orthorhombic AlCuTeSe [I2_12_12_1, orthorhombic] was studied in HSE06 + SOC, where its Seebeck tensor component S_aa at 900 K without doping equals -527 μV K⁻¹, its intrinsic b-axis thermopower at 900 K equals -528 μV K⁻¹ and its Seebeck tensor component S_cc at 900 K without doping equals -573 μV K⁻¹.